{"formula": "monoclinic KYb(C₂O₄)₂·4H₂O", "sg": "C2/c, #15", "xc": "r²SCAN+rVV10", "magnetic moment [μB per formula unit]": 0.00}
{"formula": "tetradymite-type Sb2Te2Se", "sg": "R-3m", "xc": "r²SCAN+rVV10", "magnetic moment [μB per formula unit]": 0.00}
{"formula": "FeOsCl8", "sg": "Cmcm", "xc": "r²SCAN+U+rVV10", "magnetic moment [μB per formula unit]": 0.00}
{"formula": "orthorhombic TiSn₂O₄", "sg": "Pbam, #55", "xc": "r²SCAN+rVV10", "magnetic moment [μB per formula unit]": 0.00}
{"formula": "tetragonal Co₂IrNi₃Ga₂", "sg": "P4̄m2, #115", "xc": "r²SCAN", "remark": "another spin order may be lower", "magnetic moment [μB per formula unit]": 4.65}
{"formula": "trigonal Mg₂CdCu₃O₆", "sg": "P3m1, #156", "xc": "PBE", "remark": "doubtful; another spin order may be lower", "magnetic moment [μB per formula unit]": 2.97}
{"formula": "tetragonal Ba₃O₂", "sg": "P4/nmm, #129", "xc": "rev-vdW-DF2", "magnetic moment [μB per formula unit]": 0.00}
{"formula": "rhombohedral Ba₂Ga₂H₉F", "sg": "R3, #146", "xc": "PBE", "magnetic moment [μB per formula unit]": 0.00}
{"formula": "monoclinic Fe₄Pd₂PtNi", "sg": "C2/m, #12", "xc": "PBE", "remark": "another spin order may be lower", "magnetic moment [μB per formula unit]": 13.07}
{"formula": "trigonal Sb₂Se", "sg": "P3̄m1, #164", "xc": "rev-vdW-DF2", "magnetic moment [μB per formula unit]": 0.00}
{"formula": "hexagonal Ti₃Co₃GeSi₂", "sg": "P6̄, #174", "xc": "PW91", "magnetic moment [μB per formula unit]": 0.39}
{"formula": "tetragonal Ba₄Ga₄SnSe₁₂", "sg": "P4̄2₁c, #114", "xc": "r²SCAN+rVV10", "magnetic moment [μB per formula unit]": 0.00}
{"formula": "hexagonal Sr₃Co₈Al", "sg": "P6₃/mmc, #194", "xc": "PBE", "remark": "another spin order may be lower", "magnetic moment [μB per formula unit]": 10.28}
{"formula": "NaSmNiO4", "sg": "I4mm", "xc": "r²SCAN", "remark": "4f moments left out", "magnetic moment [μB per formula unit]": 0.00}
{"formula": "InHfTe3", "sg": "C2/m", "xc": "r²SCAN+rVV10", "magnetic moment [μB per formula unit]": 0.00}
{"formula": "β-Fe2O(PO4)", "sg": "I41/amd", "xc": "r²SCAN", "magnetic moment [μB per formula unit]": 0.00}
{"formula": "hexagonal Co₃Pd", "sg": "P6̄m2, #187", "xc": "r²SCAN", "magnetic moment [μB per formula unit]": 5.82}
{"formula": "KBeAs", "sg": "P4/nmm", "xc": "r²SCAN", "magnetic moment [μB per formula unit]": 0.00}
{"formula": "Y4Hf5N10", "sg": "Cm", "xc": "r²SCAN", "magnetic moment [μB per formula unit]": 0.00}
{"formula": "tetragonal MgCo₂IrC", "sg": "P4/mmm, #123", "xc": "r²SCAN", "magnetic moment [μB per formula unit]": 0.00}
{"formula": "cubic LiMgAuSn", "sg": "F4̄3m, #216", "xc": "r²SCAN", "magnetic moment [μB per formula unit]": 0.00}
{"formula": "L21 Ni₂NbAl", "xc": "LAK", "magnetic moment [μB per formula unit]": 0.00}
{"formula": "rhombohedral Sr₃LaFe₄O₁₂", "sg": "R3̄c, #167", "xc": "r²SCAN+U", "magnetic moment [μB per formula unit]": 17.0}
{"formula": "monoclinic Fe₇Co₂Al₃", "sg": "Cm, #8", "xc": "PBEsol", "remark": "another spin order may be lower", "magnetic moment [μB per formula unit]": 16.14}